Simulation summary

NaLi₂As in P6₃/mmc | r2SCAN | magnetic moment per formula unit: 0.00 μB
LaNiO2 in P4/mmm | r2SCAN+rVV10 (remark: other calculations of this phase find no net moment) | net magnetic moment per formula unit: 0.93 μB
Cd4SeS3 in Pmn21 | r2SCAN+rVV10 | magnetic moment: 0.00 μB/formula unit
CaMn6O8 in Fm-3m | PBE+U (remark: another spin order may be lower) | total spin moment: 26.04 μB per formula unit
FeN₂ in Pnnm | PBE | total magnetic moment: 0.00 μB per formula unit
Lu₁₂V₈C₁₉ in R3̄m | r2SCAN | magnetic moment: 0.00 μB/formula unit
YZrNi₂ in P2₁/m | r2SCAN | magnetic moment: 0.00 μB/formula unit
CuBr₂ in P3̄m1 | LDA (remark: another spin order may be lower) | total magnetic moment per formula unit: 0.95 μB
Zr₄InB₇ in P3̄m1 | PBEsol | total magnetic moment: 0.00 μB per formula unit
CsRh₄Zn₂As₂ in P4/mmm | r2SCAN+rVV10 | total magnetic moment per formula unit: 0.00 μB
Mg2FeNi3O8 in R-3m | r2SCAN (remark: another spin order may be lower) | net magnetic moment: 7.99 μB/formula unit
CuFeS2 in I-42d | r2SCAN | total magnetic moment: 0.00 μB/formula unit
RuCoPdNi in Pmmm | PBEsol (remark: another spin order may be lower) | magnetic moment per formula unit: 3.97 μB
BeCrO₄ in I4̄ | r2SCAN | total spin moment: 0.00 μB/formula unit
Na₂CdSnS₄ in I4̄2m | r2SCAN+rVV10 | magnetic moment per formula unit: 0.00 μB
WSi₂ in Pnma | r2SCAN | magnetic moment: 0.00 μB/formula unit
V₄Pd₄AgAu₃ in C2 | PBEsol (remark: doubtful) | magnetic moment per formula unit: 0.08 μB
CsGaTe₂ in P6₃mc | r2SCANh | total spin moment: 0.00 μB per formula unit
HoPt in Cmcm | r2SCAN (remark: 4f moments left out) | magnetic moment per formula unit: 0.00 μB
CaSn(AsO₄)₂ in C2/c | r2SCAN | magnetic moment per formula unit: 0.00 μB
KCaPd₂H₄ in P4/mmm | r2SCAN | total magnetic moment: 0.00 μB/formula unit
cubic perovskite SrCoO₃ in Pm3̄m | PBE+U | total magnetic moment: 3.27 μB/formula unit
Rb₂CrCl₄ in I4/mmm | r2SCAN+rVV10 | net magnetic moment: 4.00 μB/formula unit
La3SiN in Pnma | r2SCAN | magnetic moment: 0.70 μB/formula unit
Sr₄FeO₅ in Pmmm | r2SCAN+rVV10 | magnetic moment: 0.00 μB per formula unit
W₄(AsN₂)(N₃)₂₃ in P1 | HSE06+D3 | total magnetic moment: 0.00 μB/formula unit
MgHf₃Co₄ in R3̄m | r2SCAN | net magnetic moment: 2.18 μB per formula unit
Mn₃Ge₂ in C2/m | r2SCAN | total spin moment: 0.00 μB per formula unit
Ca₂PbS₃ in P3̄m1 | r2SCAN | total magnetic moment: 0.00 μB per formula unit
HfNi12Ga3 in P4/mmm | PBE | total spin moment: 2.10 μB per formula unit
In₄As₃S in I4̄2m | r2SCAN+rVV10 | magnetic moment per formula unit: 0.00 μB
MnFeAu₄Pd₃ in P1 | PBEsol (remark: another spin order may be lower) | magnetic moment: 7.68 μB per formula unit